Simulation summary

Within hybrid DFT (HSE06), K3NaS4O6 (P-3m1, No. 164) is found to have a magnetic moment of 0.00 μB/formula unit.